First-principles data

According to r²SCAN, Sc2WB6 (P6/mmm) has a ρλ along the worst axis of 26.2 ×10⁻¹⁶ Ω m².